Calculated properties

compound  symmetry  method  remark  result
tetragonal CdHgSeTe  P-4m2  Stillinger-Weber (force field)  -  volume of the unit cell 246.3 Å³; number of formula units Z 2
monoclinic O<sub>9</sub>Ti<sub>4</sub>Tl<sub>2</sub>  C2/m  r²SCAN  -  unit cell volume (Z = 4) 840.0 Å³
monoclinic Cs<sub>2</sub>HKO<sub>8</sub>S<sub>2</sub>  C2/m  r2SCAN+D3(BJ)-ATM  -  unit cell volume (28 atoms) 465.6 Å³
tetragonal La<sub>3</sub>N<sub>6</sub>Ti<sub>2</sub>  I4/mmm  r²SCAN  -  unit-cell volume 320.1 Å³; number of formula units Z 2; volume per atom 14.55 Å³
rhombohedral ordered Mg<sub>0.2</sub>Cd<sub>0.2</sub>Zn<sub>0.6</sub>O  R3m  MACE-MPA-0+D3(BJ) (machine-learned potential)  -  volume of the conventional unit cell (hexagonal axes) 387.2 Å³; number of atoms in the cell 30
rhombohedral Ge<sub>3</sub>N<sub>2</sub>  R3m  GGA-PBE  -  cell volume V (hexagonal axes, 15 atoms) 211.6 Å³
Ba2CaTe2  P4/mbm  r2SCAN+rVV10  -  cell volume 381.3 Å³; number of atoms in the cell 10
Hf3O  P6322  SG4  -  unit cell volume (8 atoms) 133.8 Å³
orthorhombic Mn<sub>2</sub>TaV  Cmmm  GGA-PBEsol  doubtful: it relaxed to a cell whose proportions differ from the given one's by over 8%  unit cell volume (Z = 2) 101.5 Å³; volume per atom 12.68 Å³
cubic Al<sub>3</sub>Np  Pm-3m  r²SCAN  -  cell volume (4 atoms) 77.68 Å³; volume per atom 19.42 Å³
cubic platinum diarsenide  Pa-3  revPBE+D3  -  unit cell volume 211.3 Å³; number of atoms in the cell 12; volume per atom 17.61 Å³
trigonal ordered In<sub>0.25</sub>Ga<sub>0.75</sub>As<sub>0.5</sub>Sb<sub>0.5</sub>  P3m1  PET-MAD-S 1.6 (machine-learned potential)  -  cell volume (8 atoms) 218.2 Å³; volume per atom 27.28 Å³
orthorhombic PtRh<sub>6</sub>W<sub>5</sub>  Immm  r²SCAN  -  unit-cell volume (Z = 2) 350.2 Å³; volume per atom 14.59 Å³
SrCa2Ni9  R-3m  r²SCAN  -  conventional cell volume (hexagonal axes) 524.9 Å³; number of formula units Z 3; volume per atom 14.58 Å³
orthorhombic titanium  Cmcm  PET-OMat-S (machine-learned potential)  -  volume of the conventional unit cell 69.31 Å³; number of atoms in the cell 4
hexagonal NiV<sub>5</sub>  P6<sub>3</sub>/mmc  MACE-MPA-0 (machine-learned potential)  -  cell volume V 160.1 Å³; number of formula units Z 2; volume per atom 13.34 Å³
tetragonal AgCaCsH<sub>4</sub>  I4mm  r²SCAN  -  unit cell volume 284.0 Å³; number of formula units Z 2
tetragonal barium tungstate  -  revTPSS  -  volume of the conventional unit cell 405.8 Å³; number of formula units Z 4
orthorhombic antimony oxysulfide  Pmmn  r2SCAN+D4  -  volume of the conventional unit cell 242.4 Å³; number of formula units Z 2
KCdAsCl6  P312  r2SCAN+rVV10  -  unit cell volume 254.0 Å³; number of formula units Z 1; volume per atom 28.22 Å³
orthorhombic Ti<sub>3</sub>Zr  Imm2  GGA-PBE  -  unit cell volume 151.0 Å³; number of formula units Z 2; volume per atom 18.88 Å³
monoclinic CdCuO<sub>4</sub>Zn<sub>2</sub>  P2/m  GGA-PBEsol  -  volume of the conventional unit cell (Z = 1) 85.13 Å³
tetragonal Mg<sub>3</sub>OsSm<sub>2</sub>  P4/mmm  r²SCAN  -  volume of the unit cell (6 atoms) 147.5 Å³
trigonal AlAsGa<sub>2</sub>P<sub>2</sub>  P3m1  GGA-PBE  -  cell volume V (12 atoms) 261.0 Å³
trigonal Hg<sub>5</sub>MgSe<sub>4</sub>Te<sub>2</sub>  P31m  r2SCAN+D3(BJ)  -  volume of the conventional unit cell 364.6 Å³; number of atoms in the cell 12
trigonal HfPt<sub>2</sub>Sc<sub>2</sub>  P-3m1  r²SCAN  -  unit-cell volume 102.3 Å³; number of formula units Z 1; volume per atom 20.46 Å³
trigonal BeHgS<sub>8</sub>Zn<sub>6</sub>  P3m1  GGA-PBEsol  -  unit cell volume 308.7 Å³; number of atoms in the cell 16
monoclinic Ge<sub>8</sub>LiN<sub>10</sub>Te<sub>4</sub>Zr<sub>30</sub>  P2/m  r²SCAN  -  unit cell volume (53 atoms) 977.8 Å³
Bi3Te2Se  P-3m1  r2SCAN+rVV10  -  volume of the unit cell (Z = 2) 401.4 Å³
orthorhombic Ag<sub>3</sub>AuTi<sub>3</sub>  Cmcm  r²SCAN  doubtful  volume of the conventional unit cell (28 atoms) 473.0 Å³
rhombohedral La<sub>2</sub>O<sub>6</sub>PdZn  R-3  r²SCAN  -  volume of the conventional unit cell (hexagonal axes) 370.8 Å³; number of atoms in the cell 30
Lu3CuGeSe7  P63  r2SCAN+rVV10  -  unit-cell volume 535.4 Å³; number of atoms in the cell 24; volume per atom 22.31 Å³